Simulation summary

formula; space group; method; result; experimental value
Rb2CePuSe4; P2/m; r²SCAN+rVV10; "hull distance 0.0 meV/atom; E_coh 4.49 eV per atom; crystallographic density Dx 5.59 g/cc"; -
CuF2; Pbcn; r²SCAN+U; "hull distance 7 meV/atom; crystallographic density Dx 4.98 g/cc"; CuF2 (P21/c): density 4.85 g/cm³
ReGaSi; P4/nmm; r2SCAN; "hull distance 0.0 meV/atom; E_coh 5.34 eV per atom; crystallographic density Dx 11.55 g/cc; ΔEf with SOC -0.295 eV per atom"; -
Gd4N2SeS2; C2/m; r2SCAN; "hull distance 25 meV/atom; E_coh 5.90 eV per atom; crystallographic density Dx 6.54 g/cc"; -
Cs3InGa8; I-4m2; r2SCAN; "hull distance 0.0 meV/atom; E_coh 2.50 eV per atom; crystallographic density Dx 5.42 g/cc"; -
C13H13Cl3N2OPt; P-1; r²SCAN+rVV10; "hull distance 231 meV/atom; E_coh 4.83 eV per atom; crystallographic density Dx 2.36 g/cc; ΔEf with SOC -0.193 eV per atom"; -
Cu2ZnSiSeS3; Cm; r2SCAN; "hull distance 10 meV/atom; E_coh 3.79 eV per atom; crystallographic density Dx 4.41 g/cc"; -
Na2Ag2MnCl6; C2/m; r²SCAN+U+rVV10; "hull distance 22 meV/atom; crystallographic density Dx 3.62 g/cc"; -
RbZn2SbH2; Cmcm; r2SCAN; "hull distance 34 meV/atom; E_coh 2.04 eV per atom; crystallographic density Dx 4.08 g/cc; ΔEf with SOC -0.221 eV per atom"; -
BaLaCuS3; Pnma; r2SCAN; "hull distance 0.0 meV/atom; E_coh 5.12 eV per atom; crystallographic density Dx 5.07 g/cc"; -
SrFe2Cl8; C2/c; r²SCAN+U+rVV10; "hull distance 56 meV/atom; crystallographic density Dx 2.62 g/cc"; -
TlPbBr2Cl; Cmcm; r²SCAN+rVV10; "hull distance 19 meV/atom; E_coh 3.08 eV per atom; crystallographic density Dx 6.18 g/cc; ΔEf with SOC -1.037 eV per atom"; -
Ni2PdF8; C2/m; r²SCAN+U; "hull distance 69 meV/atom; crystallographic density Dx 4.90 g/cc"; -
BaLa2RuO7; P21/c; r2SCAN; "hull distance 0.0 meV/atom; E_coh 5.99 eV per atom; crystallographic density Dx 6.60 g/cc"; -
modified spinel Mg2SiO4; -; r2SCAN; "hull distance 38 meV/atom; E_coh 5.82 eV per atom; crystallographic density Dx 3.47 g/cc"; density 3.477 g/cm³ (β, wadsleyite, calculated from X-ray cell)
Fr6BaF8; Fm-3m; r2SCAN; "hull distance 32 meV/atom; crystallographic density Dx 5.84 g/cc; ΔEf with SOC -3.015 eV per atom"; -